Computed values

With r²SCAN+rVV10, we obtain for Fr2NaYbCl6 (space group #225) a net magnetic moment of 0.00 μB per formula unit.

With DFT (r2SCAN), we obtain for Rb3RuO5 (space group #152) a magnetic moment of 0.33 μB/formula unit.

With HSE06+D3, we obtain for Ca2Si (space group #225) a magnetic moment per formula unit of 0.00 μB.

With DFT (PBE), we obtain for rock-salt YSb (space group #225) a net magnetisation per formula unit of 0.00 μ_B.